First-principles data

Q: What does SevenNet-0 (machine-learned potential) give for B$_{2}$CoLaNi in I$\bar{4}$m2?
A: The formation energy is -0.52 eV per atom.

Q: What does r2SCAN meta-GGA give for B$_{2}$O$_{6}$TiZn in P2$_{1}$/c?
A: The formation energy is -2.57 eV per atom.